Calculated properties

Formula  Space group  Theory  Result
NiCo2Si6  Fmmm  PET-OMat-S (machine-learned potential)  unit cell volume 463.7 Å³; number of formula units Z 4; volume per atom 12.88 Å³
AgRbO2  C2/c  r²SCAN+D3(BJ)  unit cell volume (16 atoms) 342.4 Å³; volume per atom 21.40 Å³
CsCl-type AlCo  -  r2SCAN meta-GGA  unit cell volume 22.76 Å³; number of atoms in the cell 2
BaSi  Cmcm  PET-OMAD-S (machine-learned potential)  unit cell volume (Z = 4) 242.0 Å³
Cr2Li2O7  C2/m  r2SCAN meta-GGA  unit cell volume 277.2 Å³; number of atoms in the cell 22; volume per atom 12.60 Å³
Sn4TiO10  P-421m  HSE06 hybrid DFT  unit cell volume (Z = 2) 350.1 Å³; volume per atom 11.67 Å³
Zn2FeRuP4O14  P-1  r²SCAN+rVV10  unit cell volume 483.1 Å³; number of atoms in the cell 44; volume per atom 10.98 Å³
CuAgI2  P3m1  DFT (PBEsol)  unit cell volume 118.2 Å³; number of formula units Z 1